DFT results

r2SCAN run on HHf2N (P3m1) finished: formation energy per atom = -1.3 eV/atom
PET-OMAD-S (machine-learned potential) run on Cu2Sc3Zn (P4/mmm) finished: formation energy per atom = -0.3 eV/atom